[r2SCAN shifted to the HSE06 gap] orthorhombic Hg₂ZnS₃ (Cmc2₁, no. 36): refractive index at 589 nm (along a) = 2.74, refractive index at 589 nm (along b) = 2.76, refractive index at 589 nm (along c) = 2.77
[DFT-r2SCAN] monoclinic TlMnNpS₄ (P2₁/m, no. 11): plasma frequency = 0.56 eV, rms Fermi velocity = 1.49 ×10⁵ m/s, resistivity times mean free path = 247 ×10⁻¹⁶ Ω m², lowest plasma frequency = 0.31 eV, highest plasma frequency = 0.74 eV, resistivity times mean free path along best axis = 151 ×10⁻¹⁶ Ω m²
[DFT-r2SCAN] Zr2Pd2GaSb (I-42d): gap slope with pressure = 7.5 meV/GPa, computed gap slope with log volume = -0.97 eV, computed least direct gap slope with log volume = -0.97 eV, hydrostatic bulk modulus = 130 GPa
[DFT-r2SCAN] monoclinic CoInO₄ (P2₁/c, no. 14): magnetic moment = 0.33 μB per atom
[r2SCAN+rVV10 with HSE06 band edges] monoclinic CaAcAgTe₃ (P2₁/m, no. 11), Sr replacing Ag (Sr_{Ag}), in the growth that favours it most: formation energy with Fermi level at valence band top (charge +1) = 1.57 eV, formation energy with Fermi level at valence band top (charge 0) = 3.02 eV, formation energy with Fermi level at valence band top (charge -1) = 4.56 eV
[DFT-r2SCAN] monoclinic ordered HfTe₀.₅Se₀.₅ (Pc, no. 7): highest zone-centre vibration of the computed cell = 219.3 cm⁻¹, energy of mixing from HfSe and HfTe in the I41md structure = 62.50 meV/atom
[r2SCAN+U] orthorhombic BiMoO₄ (Cmcm, no. 63): computed band gap with spin-orbit coupling = 0.00 eV
[DFT-r2SCAN] ZrCrB (P4/nmm): width of hyperbolic range = 0.00 eV, mean interband ε2 from 800 to 2500 nm = 36